Calculated properties

According to r2SCAN, CsKNa2Li12Si4O16 in I4/m has a root mean square atomic displacement (Li, ∥ c, 298 K) of 0.102 Å, an rms thermal displacement of Li atoms normal to the c axis at 298 K of 0.153 Å, a root mean square atomic displacement (Si, ∥ c, 298 K) of 0.072 Å, an rms thermal displacement of Si atoms normal to the c axis at 298 K of 0.072 Å, a root mean square atomic displacement (O, ∥ c, 298 K) of 0.087 Å and an rms thermal displacement of O atoms normal to the c axis at 298 K of 0.107 Å.
At the r2SCAN level, Pd3(AsO4)2 in P-1 shows an rms vibrational amplitude of Pd in the a direction at 298 K of 0.095 Å, an RMS atomic displacement (Pd, b axis, 298 K) of 0.103 Å, a root mean square atomic displacement (Pd, ∥ c, 298 K) of 0.085 Å, an rms vibrational amplitude of As in the a direction at 298 K of 0.091 Å, an RMS atomic displacement (As, b axis, 298 K) of 0.103 Å and a root mean square atomic displacement (As, ∥ c, 298 K) of 0.087 Å.